DFT results

orthorhombic silver metasilicate (010) covered by bcc tantalum(110); r2SCAN+rVV10 with HSE06 band edges (remark: this method failed a lab check: a barrier's change between two metals on one substrate); electron Schottky barrier: -0.09 eV; hole Schottky barrier: 2.11 eV